Crystal & Symmetry & Method & Remark & Total spin moment [μB/formula unit] \\
\hline
Ir2ZnGe & Fm-3m & DFT-PBEsol & - & 0.00 \\
Cs2UI6 & Fm-3m & DFT (r2SCAN) & other calculations of this phase find no net moment & 2.00 \\
Co$_2$PdRhSe$_6$ & R3 & DFT (r2SCAN) & - & 1.07 \\
NiFe$_2$ & Fm$\bar{3}$m & DFT-PBEsol & another spin order may be lower & 6.33 \\